Calculated properties

[r2SCAN meta-GGA] Hf3WC4 [Cmmm], dilute Cu solute: dilute heat of solution of Cu = 2.21 eV, ΔH_sol(Cu) at saturation = 2.21 eV, relaxation volume of the Cu solute = 9.2 Å^3, heat of solution at saturation minus that from the element = 0.00 eV